We ran r²SCAN on CaY3Co [Pm-3m] and found that its energy above hull is 77 meV/atom, its cohesive energy is 3.80 eV/atom, its states at Fermi level is 1.24 per eV per atom, its unenhanced Sommerfeld coefficient is 14.65 mJ/(mol K²) and its density is 3.95 g/cm³.